Computed values

Compound, Space group, System, Functional, Remark, Result
Ca4InSnN2, Amm2, -, DFT-r2SCAN, -, ratio of absorption cross-section to particle volume for a small sphere suspended in water at wavelengths of 400 to 700 nm 22 μm²/μm³; ratio of absorption cross-section to particle volume for a small sphere suspended in water at wavelengths of 700 to 1350 nm 3.9 μm²/μm³
CsDySiS4, P212121, -, r²SCAN+rVV10 and r²SCAN, -, frequency of the most intense IR-active phonon 501 cm^-1; integrated intensity of the strongest infrared absorption band 401 km/mol; total infrared absorption intensity 2149 km/mol; highest LO frequency of the IR-active modes 588 cm^-1
Ca2AgBiS4, Fmm2, "substitutional fluorine on the sulfur site, growth environment most conducive to this defect, lattice site 8c (0, 0.25, 0.47)", r²SCAN with HSE06 band edges, -, formation energy (EF = Eg/2) 1.29 eV
PmTmCl3, C2/m, -, r²SCAN+rVV10 shifted to the HSE06 gap, 4f levels left out, theoretical energy difference ΔE (absorption onset minus band gap) 0.18 eV; direct absorption edge (α = 10 μm⁻¹) 1.47 eV; α_direct at λ = 589 nm 30 per μm; theoretical maximum power conversion efficiency of a 0.5 μm thick solar cell from direct absorption 27.5 %
Na5Hf2F13, C2/m, "hafnium antisite on the sodium site, position 2a, x/a = 0, y/b = 0, z/c = 0", DFT-HSE06, -, (−1/0) acceptor level above the valence band 8.03 eV; (−1/0) acceptor level below the conduction band 0.99 eV
Pt4Cu3, R3, -, SevenNet-0 (machine-learned potential), without LO-TO splitting, highest Γ-point phonon frequency 181 cm^-1
Cu2ZrSeS2, C2/m, -, DFT-r2SCAN, -, electric field gradient Vzz at Zr -4.18 ×10²¹ V/m²; EFG asymmetry (Zr) 0.71; Zr quadrupolar coupling constant CQ (absolute value) 17.8 MHz; Zr NQR frequency ν_NQR (highest line) 4.94 MHz; electric field gradient Vzz at Se -12.2 ×10²¹ V/m²; EFG asymmetry (Se) 0.70
tetragonal PrOCl(001)/tetragonal Bi2O2Se(103) stack, -, -, r²SCAN+rVV10 with HSE06 band edges, 4f levels left out, Ev(PrOCl) - Ev(Bi2O2Se) -2.03 eV
Ga7AlTeSe7, P3m1, "ε_[1-100] = +1%, uniaxial", rev-vdW-DF2, -, atomic volume 25.9 Å³ per atom
SbN2Se2, C2/m, 121Sb Mössbauer spectrum, r²SCAN+rVV10, -, Sb Mössbauer isomer shift with respect to InSb -3.75 mm/s; signed quadrupole coupling constant (QCC) of Sb -0.88 mm/s; electric field gradient Vzz at Sb 2.01 ×10²¹ V/m²; EFG asymmetry (Sb) 0.08
Ba2Pt6SbP, C2/m, -, DFT-r2SCAN, -, atomic volume 22.2 Å³ per atom
Nb3V2Mn7, R3m, -, "r²SCAN+DMFT at 600 K with a fixed double counting, paramagnetic", -, energy gap from paramagnetic DMFT 0.0 eV; largest single-axis instantaneous local moment from dynamical mean-field theory 3.45 μ_B; maximum persistent local magnetic moment along one axis in the paramagnetic state (DMFT) 3.18 μ_B